Calculated properties

Cs2CeGe3O9 (P63/m)
functional: r2SCAN
band gap E_g neglecting spin-orbit coupling (r2SCAN): 2.62 eV

orthorhombic MnFe6In4AlO18 (Amm2, orthorhombic)
functional: r2SCAN+U+rVV10
formation energy from the elements: -1.91 eV/atom